{"formula": "Ta3NdS6", "sg": "P6_322", "xc": "PBE", "cell volume V (Z = 2) [Å³]": 420.2}